When an interstitial hydrogen atom in Pt18Sc5Ti4 (F-43m) is calculated with r2SCAN (remark: in a cell of 27 atoms), the binding energy E_b of one inserted H atom is 1.18 eV and the partial atomic volume of a single added H atom is 1.6 Å^3.
We ran r2SCAN on an interstitial hydrogen atom in MgTe4Zn3 (I-42m) and found that its binding energy E_b of one inserted H atom is -1.88 eV, its partial atomic volume of a single added H atom is 14.9 Å^3 and its change in total magnetization of the cell upon insertion of one H atom is 1 μ_B.